{"formula": "TiSi3C4", "sg": "#38", "case": "uniaxial ε_[010] = +2.25%, ε⊥ = 0", "xc": "r2SCAN meta-GGA", "computed min. direct gap [eV]": 1.863}
{"formula": "K2Au4AsP", "sg": "#5", "case": "superlattice, 3/3 stacking", "xc": "r2SCAN meta-GGA", "mean interatomic distance between phosphorus and its 4 nearest neighbouring atoms [Å]": 2.341, "mean interatomic distance between arsenic and its 4 nearest neighbouring atoms [Å]": 2.431}